DFT results

We ran PET-OMAD-S (machine-learned potential) on Cd$_3$STe$_2$ (space group P6$_3$mc) and found that its unit cell volume (Z = 2) is 370.7 Å³.